Compound; Symmetry; System; Method; Wavenumber of the lowest-lying optical phonon at the Brillouin zone centre (negative if imaginary) [1/cm]
manganese aluminum boride MAB phase; Cmmm; (001) biaxial strain, ε = +1%; DFT (PBEsol); 216.2